First-principles data

Calculations on RhNiY4 in #15 with DFT-r2SCAN yield a field gradient Vzz (Ni) of 5.14 ×10²¹ V/m², a field gradient's asymmetry (Ni) of 0.71, a quadrupole coupling size (Ni) of 20.2 MHz, a highest NQR line (Ni) of 10.9 MHz, a field gradient Vzz (Rh) of 7.01 ×10²¹ V/m² and a field gradient's asymmetry (Rh) of 0.69.

With r²SCAN+rVV10, we obtain for Sc7BBr12 in #148 a field gradient Vzz (B) of 0.01 ×10²¹ V/m², a field gradient's asymmetry (B) of 0.06, a quadrupole coupling size (B) of 0.0097 MHz and a highest NQR line (B) of 0.0049 MHz.